DFT results

NiAgCu$_2$ [No. 156]
functional: EAM (force field)
volume of the unit cell: 53.33 Å³
number of formula units Z: 1
volume per atom: 13.33 Å³

Sc$_2$AlSiB$_2$C$_2$ [No. 156]
functional: DFT (r2SCAN)
volume of the unit cell (Z = 1): 86.32 Å³

Li4Ca4Si2S5 [P-3m1]
functional: DFT (r2SCAN)
volume of the unit cell: 300.5 Å³
number of formula units Z: 1

Co2Pt2Ni5 [C2/m]
functional: DFT (r2SCAN)
volume of the unit cell: 212.5 Å³
number of atoms in the cell: 18

Fe$_2$PdNi [No. 156]
functional: PET-OMat-S (machine-learned potential)
volume of the unit cell (4 atoms): 50.47 Å³

Na$_2$PtI$_2$Br$_4$ [No. 2]
functional: HSE06+D3(BJ)
volume of the unit cell: 258.8 Å³
number of atoms in the cell: 9
volume per atom: 28.76 Å³

rock-salt lanthanum monotelluride [No. 225]
functional: DFT (r2SCAN)
volume of the unit cell: 273.2 Å³
number of formula units Z: 4
volume per atom: 34.15 Å³

In$_2$Sn [No. 12]
functional: DFT (r2SCAN)
volume of the unit cell (12 atoms): 320.4 Å³
volume per atom: 26.70 Å³

Ta$_3$SiGe$_4$ [No. 215]
functional: r²SCAN+SOC
volume of the unit cell (8 atoms): 193.1 Å³
volume per atom: 24.13 Å³

Hf3ZrO8 [P-42m]
functional: DFT (LDA)
volume of the unit cell (12 atoms): 127.8 Å³

TaNb2W3 [P2/m]
functional: hybrid DFT (HSE06)
volume of the unit cell: 99.94 Å³
number of formula units Z: 1

Ge4SSeTe2 [C2/m]
functional: vdW-DF2
volume of the unit cell: 453.9 Å³
number of atoms in the cell: 16